DFT results

compound  symmetry  case  functional  SOC-included HSE06 gap of the input bands [eV]
GeMgNa2Te4  I-42m  -  r²SCAN's bands fitted to HSE06's (with spin-orbit coupling)  0.83
BaY2Te4  Pnma  -  r²SCAN's bands fitted to HSE06's (with spin-orbit coupling)  1.17
BiInNi2Th2  I-42d  temperature: 900, bands: hse06, carriers: electrons, doping: 19  r²SCAN's bands fitted to HSE06's (with spin-orbit coupling)  0.09
CaPb4Se5  I4/mmm  temperature: 600, bands: hse06, carriers: holes, doping: 19  r²SCAN's bands fitted to HSE06's (with spin-orbit coupling)  0.50
Na2ZnSiO4  Pc  -  r²SCAN's bands fitted to HSE06's (with spin-orbit coupling)  5.11
InS3Sc  I4_1/amd  temperature: 600, bands: hse06, carriers: electrons, doping: 19  r²SCAN's bands fitted to HSE06's (with spin-orbit coupling)  2.41
Lu2TeO6  P42/mnm  -  r²SCAN's bands fitted to HSE06's (with spin-orbit coupling)  4.71
cubic Hf3N4  I-43d  -  r²SCAN's bands fitted to HSE06's (with spin-orbit coupling)  1.83
zinc monoselenide (ZnSe)  P6_222  -  r²SCAN's bands fitted to HSE06's (with spin-orbit coupling)  1.84
CaIr2P2  P3_221  -  r²SCAN's bands fitted to HSE06's (with spin-orbit coupling)  0.60